DFT results

compound; space group; theory; efficiency η of a metalens zone (λ = 633 nm) [%]
BiAlTeO6; P-31c; Meep, on r2SCAN+rVV10 with the gap of HSE06; 31.3